Calculated properties

Ga4AsP3 in P-43m
functional: hybrid DFT (HSE06)
theoretical least direct gap: 1.94 eV

TiZrBe4 in Immm
functional: PET-MAD-S 1.6 (machine-learned potential)
bulk modulus: 101 GPa